In2Al (#15), (001) surface, 11.1 Å film
functional: r2SCAN
mean distance to the nearest neighbour: 2.892 Å
distance between the film's outermost nuclei: 9.529 Å
shortest distance between two atoms: 2.710 Å

LaYAl2 (#38), on the lattice of LaYGa2
functional: r2SCAN
mean distance to the nearest neighbour: 2.878 Å

Ca3MgZn2N2As2 (#6), on the lattice of Ca3CdZn2N2As2
functional: HSE06
mean distance to the nearest neighbour: 2.206 Å
mean distance from the Mg site to its 2 nearest neighbours: 2.312 Å

LaHfSbO6 (#149), (11-20) surface, 5.4 Å film
functional: HSE06
mean distance to the nearest neighbour: 1.953 Å
distance between the film's outermost nuclei: 4.505 Å
shortest distance between two atoms: 1.863 Å

Cu2CdGeTe4 (#121), +1.6% uniaxial strain along [001], other dimensions held
functional: r2SCAN
mean distance to the nearest neighbour: 2.627 Å
shortest distance from Cu to its first shell of neighbours: 2.586 Å
longest distance from Cu to its first shell of neighbours: 2.586 Å

NaO3 (P21), +1% uniaxial strain along [001], other dimensions held
functional: r2SCAN
mean distance to the nearest neighbour: 1.601 Å
shortest distance from O to its first shell of neighbours: 1.341 Å
longest distance from O to its first shell of neighbours: 1.351 Å

AlTiSiN (#186), (11-20) surface, 7.1 Å film
functional: r2SCAN
remark: doubtful: the cells may differ in a second way, such as a distortion that only some of them made, so their differences needn't come from the stated change
mean distance to the nearest neighbour: 2.053 Å
shortest distance between two atoms: 1.733 Å

BaPt2Zn4, (100) film, about 8 Å thick (on the ordered crystal's own axes), with Mg for the outermost Zn
functional: PBEsol
mean distance to the nearest neighbour: 2.610 Å
height between the outermost atoms: 8.577 Å
distance from a replaced site to the nearest atom of the rest of the film: 2.540 Å